[r²SCAN] intermetallic Ru3Zn in P-6m2: density of states within about 0.2 eV of the Fermi level = 0.558 states/eV per atom, mean Fermi velocity = 5.241 10⁵ m/s
[r²SCAN with HSE06 band edges] cesium zirconium fluoride Cs2ZrF6 in P-3m1, F self-interstitial, at the chemical potential limit most favorable to the defect: formation energy with Fermi level at valence band top (charge +1) = 0.28 eV, formation energy with Fermi level at valence band top (charge 0) = 0.29 eV, formation energy with Fermi level at valence band top (charge -1) = 4.49 eV